First-principles data

Pd2RuSc3Y3 (space group P-62m) by DFT (PBE) -> total spin moment per formula unit 0.00 μB
AlGeTe (space group R-3m) by r²SCAN+D4 -> magnetic moment per formula unit 0.00 μB